DFT results

* ScNa3Si2O7 (Pnma, No. 62): r2SCAN meta-GGA volume of the unit cell 651.6 Å³, number of formula units Z 4
* VZnCd2Ga3 (C2/m): HSE06 hybrid DFT volume of the unit cell 250.5 Å³, number of formula units Z 2
* InPd5Ti3 (P4/nmm, No. 129): r2SCAN meta-GGA volume of the unit cell 286.9 Å³, number of formula units Z 2
* LaAg4 (Cmcm): r2SCAN meta-GGA volume of the unit cell (Z = 4) 455.6 Å³
* Co2Pd3Ni3Ge8 (Pm): DFT (PBE) volume of the unit cell 234.9 Å³, number of atoms in the cell 16
* Na2ScTiO4 (P2/m): optPBE-vdW volume of the unit cell 91.66 Å³, number of atoms in the cell 8, volume per atom 11.46 Å³
* Sn3Si (Pmma): r2SCAN meta-GGA volume of the unit cell 248.8 Å³, number of atoms in the cell 8
* NiSn2 (Cmce): r2SCAN meta-GGA volume of the unit cell 467.3 Å³, number of formula units Z 8
* NdNiAl (P-62m): r2SCAN meta-GGA volume of the unit cell (Z = 3) 173.3 Å³
* Hg2CdMg3Se6 (C2/m, No. 12): DFT (PBEsol) volume of the unit cell (24 atoms) 669.5 Å³, volume per atom 27.90 Å³
* Sc3RuSi3 (C2/m): r2SCAN meta-GGA volume of the unit cell (Z = 4) 488.0 Å³
* ordered Al0.75In0.25Te (I-42m, No. 121): r2SCAN meta-GGA volume of the unit cell (16 atoms) 476.5 Å³
* Ba2STe (R-3m): PET-MAD-S 1.6 (machine-learned potential) volume of the unit cell (hexagonal axes, 12 atoms) 454.4 Å³
* AgBa2Si3 (Fmmm, No. 69): r2SCAN meta-GGA volume of the unit cell (48 atoms) 1281 Å³, volume per atom 26.68 Å³
* MgSnF6 (R-3): DFT (PBEsol) volume of the unit cell (hexagonal axes) 336.8 Å³, number of atoms in the cell 24, volume per atom 14.03 Å³
* BaLa2NiO5 (Immm): r2SCAN+U volume of the unit cell (18 atoms) 278.3 Å³
* rock-salt hafnium nitride (Fm-3m, No. 225): revTPSS volume of the unit cell 91.80 Å³, number of atoms in the cell 8, volume per atom 11.48 Å³
* NbTaY2O8 (P2, No. 3): HSE06 hybrid DFT volume of the unit cell 146.4 Å³, number of formula units Z 1
* GdRbS2 (R-3m): r2SCAN meta-GGA volume of the unit cell (hexagonal axes, 12 atoms) 336.7 Å³
* Ir4Sb3AsTe4 (P1, No. 1): MACE-MPA-0 (machine-learned potential) volume of the unit cell (12 atoms) 265.4 Å³
* InSc2N3 (I4/mmm, No. 139): SevenNet-l3i5+D3(BJ) (machine-learned potential) volume of the unit cell 140.8 Å³, number of formula units Z 2
* AgCo2Zr2 (P4/mbm, No. 127): r2SCAN meta-GGA volume of the unit cell 161.7 Å³, number of atoms in the cell 10
* AgAuHgSiTe4 (I-4): r2SCAN meta-GGA volume of the unit cell 500.1 Å³, number of atoms in the cell 16
* RaBeCl4 (I41/a): r2SCAN+rVV10 volume of the unit cell 633.8 Å³, number of formula units Z 4